First-principles data

| formula | symmetry | theory | calculated Eg (direct) [eV] | calculated band-gap energy (incl. SOC) [eV] |
|---|---|---|---|---|
| Rb5VO4F2 | Amm2 | HSE06 hybrid DFT | 5.18 | 5.18 |